Computed values

Compound, Space group, Method, Hyperbolic window width [eV], Absorptive part ε_2 of the interband dielectric function averaged from 800 to 2500 nm
monoclinic NiPdTe4, P2/m, r2SCAN+rVV10, 0.00, 51
tetragonal SrPtAuIn2, P4/nmm, r2SCAN, 0.00, 39